Calculated properties

According to r2SCAN, CeRu2B2 in Fddd has an interband ε2 (0.5 eV) of 38, an interband ε2 (0.75 eV) of 31, an interband ε2 (1 eV) of 28, an interband ε2 (1.25 eV) of 25, an interband ε2 (1.5 eV) of 26 and an interband ε2 (2 eV) of 24.
According to r2SCAN, MgAg4Au in C2/m has an interband ε2 (0.5 eV) of 70, an interband ε2 (0.75 eV) of 32, an interband ε2 (1 eV) of 13, an interband ε2 (1.25 eV) of 7.0, an interband ε2 (1.5 eV) of 4.5 and an interband ε2 (2 eV) of 2.7.
At the r2SCAN level, Pd6Pt5Cu in Cmmm shows an interband ε2 (3 eV) of 11 and an interband ε2 (5 eV) of 4.4.
According to r2SCAN, Mg2Zn3Sn in P63/mmc has an interband ε2 (3 eV) of 17 and an interband ε2 (5 eV) of 2.6.
According to r2SCAN, Ce2RhIr in P21/m has an interband ε2 (0.5 eV) of 45, an interband ε2 (0.75 eV) of 34, an interband ε2 (1 eV) of 34, an interband ε2 (1.25 eV) of 36, an interband ε2 (1.5 eV) of 31 and an interband ε2 (2 eV) of 28.
At the r2SCAN level, Mg5ZrAg6 in Immm shows an interband ε2 (0.5 eV) of 107, an interband ε2 (0.75 eV) of 70, an interband ε2 (1 eV) of 55, an interband ε2 (1.25 eV) of 48, an interband ε2 (1.5 eV) of 30 and an interband ε2 (2 eV) of 17.
According to r2SCAN, TiFe4Au in F-43m has an interband ε2 (3 eV) of 15 and an interband ε2 (5 eV) of 6.9.
According to r2SCAN, PrIrGe2 in Immm has an interband ε2 (0.5 eV) of 45, an interband ε2 (0.75 eV) of 28, an interband ε2 (1 eV) of 28, an interband ε2 (1.25 eV) of 18, an interband ε2 (1.5 eV) of 17 and an interband ε2 (2 eV) of 15.